Computed values

compound, symmetry, case, method, remark, result
trigonal RbK2AmV2O8, P-3m1, -, r2SCAN, -, occupation n_4p per Rb atom 6.0; DOS-weighted average of E − E_VBM over occupied Rb 4p states -10.83 eV; occupation n_3p per K atom 5.9; DOS-weighted average of E − E_VBM over occupied K 3p states -13.79 eV; occupation n_6d per Am atom 1.2; DOS-weighted average of E − E_VBM over occupied Am 6d states -4.66 eV
melt-quenched amorphous (ZrO2)0.613(MgO)0.312(La2O3)0.075, -, -, r2SCAN+rVV10, a learned potential made the glass, mass density ρm 5.11 g cm⁻³
monoclinic FeZrCl6, C2/c, -, r2SCAN+U+rVV10, -, hole mass along the a-axis 8.6 m0
monoclinic Sr2PuRuO6, P21/c, -, r2SCAN, -, local magnetic moment on Pu 3.45 μ_B; local magnetic moment on Ru -1.08 μ_B
LaTi4(PO4)6, P1, -, r2SCAN+U, -, nearest-neighbour bond length d(P–O) 1.49 angstrom; nearest-neighbour bond length d(Ti–O) 1.87 angstrom; nearest-neighbour bond length d(La–O) 2.44 angstrom
orthorhombic Bi2W2O9, Pbcn, -, r2SCAN, -, zz component of the Bi electric-field-gradient tensor in its principal axis system -41.1 ×10²¹ V/m²; EFG asymmetry parameter η at the Bi site 0.44; size of the Bi NMR quadrupolar coupling CQ 419 MHz; highest NQR transition frequency for Bi 68.8 MHz; zz component of the W electric-field-gradient tensor in its principal axis system -27.8 ×10²¹ V/m²; EFG asymmetry parameter η at the W site 0.49
trigonal Ti2SnZrS8, P3m1, -, r2SCAN+rVV10, -, average volume per atom 21 Å³ per atom
tetragonal Rh4AgZn5, P4/mmm, -, r2SCAN, -, mean atoms-in-molecules (AIM) basin volume for Rh 16.3 Å^3; mean atoms-in-molecules (AIM) basin volume for Ag 17.2 Å^3; mean atoms-in-molecules (AIM) basin volume for Zn 10.9 Å^3
(10-10)-oriented hexagonal HfAuAl surface, P-62m, 17.5 Å thick layer, r2SCAN+D3(BJ)-ATM, -, specific surface energy 2.3 J/m2
rhombohedral WBSe3, R3m, -, r2SCAN+rVV10, -, Debye sound velocity 2.13 km/s; max. P-wave velocity VP over all directions 5.44 km/s; slowest speed of sound in any crystal direction 1.39 km/s; polycrystalline acoustic impedance 28.2 MRayl; Cahill minimum thermal conductivity κ_min at 300 K 0.62 W/(m·K)
monoclinic As2P, Cm, -, r2SCAN+rVV10, -, E_f 0.0 eV per atom
tetragonal Ba2WCuO6, I4/mmm, -, HSE06, -, total magnetic moment per atom 0.1 Bohr magnetons per atom
tetragonal K2PdCl4F2, I4/mmm, -, r2SCAN, -, energy above the convex hull 38 meV atom⁻¹; atomisation energy per atom 3.09 eV per atom; crystallographic density Dx 2.92 g cm⁻³
cubic BaAuGe, P213, -, MS-B86bl, -, N(E) within ~0.4 eV of EF 0.470 states/eV per atom
tetragonal LaScSi, I4/mmm, -, r2SCAN, -, ωp 2.11 eV; rms Fermi velocity ⟨v_F²⟩^(1/2) 2.85 ×10⁵ m/s; product of resistivity and mean free path 33.0 ×10⁻¹⁶ Ω m²; plasma frequency along the direction where it is lowest 1.50 eV; largest intraband plasma frequency 2.36 eV; resistivity × MFP along the best axis 26.5 ×10⁻¹⁶ Ω m²
α-SnS, Pnma, -3% biaxial strain in the (001) plane, MACE-MPA-0 (machine-learned potential), -, lowest Γ-point phonon frequency excluding acoustic modes (imaginary reported as negative) 33.20 cm^-1